FeNi5 (P4/mmm)
functional: DFT (r2SCAN)
remark: another spin order may be lower
total magnetic moment per formula unit: 6.42 Bohr magnetons

cubic perovskite SrCrO3 (Pm-3m)
functional: DFT (r2SCAN)
total magnetic moment per formula unit: 0.00 Bohr magnetons